{"formula": "ordered Ba0.5Sr0.5O2", "sg": "C2/m, No. 12", "case": "at 4 GPa", "xc": "GW (G₀W₀@HSE06)", "calculated band gap [eV]": 5.25}